According to DFT (r2SCAN), CaRh₆In₅ in Cmmm has an interband ε2 (0.5 eV) of 29, an interband ε2 (0.75 eV) of 33, an interband ε2 (1 eV) of 29, an interband ε2 (1.25 eV) of 24, an interband ε2 (1.5 eV) of 21 and an interband ε2 (2 eV) of 19. At the DFT (r2SCAN) level, FeNiPt₄ in Cmmm shows an interband ε2 (0.5 eV) of 60, an interband ε2 (0.75 eV) of 43, an interband ε2 (1 eV) of 47, an interband ε2 (1.25 eV) of 46, an interband ε2 (1.5 eV) of 40 and an interband ε2 (2 eV) of 29.